DFT results

Q: What does r²SCAN give for In4NP2As (space group P3m1, No. 156) (same cell size and shape as In4NP2Sb) (remark: without LO-TO splitting)?
A: The highest optical phonon frequency at Γ is 482 1/cm.

Task: estimate the r²SCAN result for Sr4AgSn3 (space group Pmm2, No. 25).
Answer: J_s 0.030 T and DOS spin polarization at E_F -8 %

Q: What does r²SCAN give for Pd5AuAl3 (space group P63/mcm)?
A: The average volume of palladium atoms by Bader partitioning is 18.8 Å3, the average volume of gold atoms by Bader partitioning is 18.4 Å3 and the average volume of aluminum atoms by Bader partitioning is 6.9 Å3.

Task: estimate the r2SCAN+D3(BJ) result for C2HgN2 (space group I-42d, No. 122) (at p = 4 GPa) (remark: doubtful).
Answer: m_e* 1.12 m0